r²SCAN run on tetragonal Pd₅Ag₄ [I4/mmm] finished: net magnetic moment = 0.00 μB/formula unit
r²SCAN run on cubic FeCoAs [F4̄3m] finished: total spin moment = 4.00 μB per formula unit